Q: What does r²SCAN+rVV10 give for ordered Cs0.25Rb0.5Li0.25Br in Cmcm?
A: The VB1–VB2 splitting is 0.00 eV.

Q: What does r²SCAN+rVV10 give for ErTmH2I4 in P-6m2?
A: The VB1–VB2 splitting is 0.25 eV.